DFT-r2SCAN predicts that rhombohedral calcium magnesium hafnium oxide (CaMgHf2O6) (R-3) has a density of 6.88 g/cm³, an energy above competing phases of 57 meV/atom and a cohesive energy of 6.86 eV/atom.
DFT-r2SCAN predicts that monoclinic Fe2Pt8Cu intermetallic (C2/m) has a states at Fermi level with spin-orbit coupling of 0.71 per eV per atom and a cohesive energy with spin-orbit coupling of 5.13 eV/atom.
DFT-HSE06 gives monoclinic C11H18BNO5 (P21) a calculated band gap of 5.00 eV.
DFT-r2SCAN predicts that monoclinic Li5AlSi2O8 (C2) has a field gradient Vzz (Al) of 1.16 ×10²¹ V/m², a field gradient's asymmetry (Al) of 0.22, a quadrupole coupling size (Al) of 4.11 MHz, a highest NQR line (Al) of 1.22 MHz, a field gradient Vzz (Si) of -3.76 ×10²¹ V/m² and a field gradient's asymmetry (Si) of 0.63.
r2SCAN+rVV10 gives La2AuSb (Cmcm) a mean Bader charge (La) of 1.52 e, a mean Bader charge (Au) of -1.43 e and a mean Bader charge (Sb) of -1.61 e.
DFT-r2SCAN predicts that tetragonal platinum gallium phosphide (Pt5GaP) (P4/mmm) (lattice fixed to that of Pt5SnP) (remark: without LO-TO splitting) has a highest zone-center phonon frequency of 312 cm-1.
DFT-r2SCAN gives orthorhombic PtAu3Zn8 intermetallic (Fmmm) a mean Bader charge (Pt) of -1.08 e, a mean Bader charge (Au) of -0.88 e and a mean Bader charge (Zn) of 0.46 e.
r2SCAN+U gives triclinic Ra2Fe(HP2O7)(P2O7) (P1) an electron density of states mass of 32 m_e, an effective density of conduction states at 300 K of 4.5e+21 per cm³, a distance to the next conduction band of its spin of 0.02 eV, a hole mass of 16 m_e, a hole density of states mass of 14 m_e and an effective density of valence states at 300 K of 1.3e+21 per cm³.
r2SCAN+rVV10 gives monoclinic Ga2TeSe2 (Cc) a rms displacement at 298 K (Ga, a) of 0.113 Å, a rms displacement at 298 K (Ga, b) of 0.114 Å, a rms displacement at 298 K (Ga, c) of 0.111 Å, a rms displacement at 298 K (Te, a) of 0.113 Å, a rms displacement at 298 K (Te, b) of 0.107 Å and a rms displacement at 298 K (Te, c) of 0.102 Å.
DFT-r2SCAN predicts that the CdTe (001)–ZrN interface has an interface energy of 1.04 J/m².
r2SCAN and HSE06 gives monoclinic EuAl3(BO3)4 (C2) an electronic permittivity of 3.09, an ionic permittivity of 8.04, a refractive index of 1.76, a birefringence of 0.081, a reflectance below the gap of 0.076 and an electronic polarisability of 17.9 Å³ per formula unit.
DFT-r2SCAN gives tetragonal SrCdGa3 intermetallic (I-4m2) a field gradient Vzz (Sr) of 2.33 ×10²¹ V/m², a field gradient's asymmetry (Sr) of 0.00, a quadrupole coupling size (Sr) of 17.2 MHz, a highest NQR line (Sr) of 2.86 MHz, a field gradient Vzz (Cd) of -8.11 ×10²¹ V/m² and a field gradient's asymmetry (Cd) of 0.00.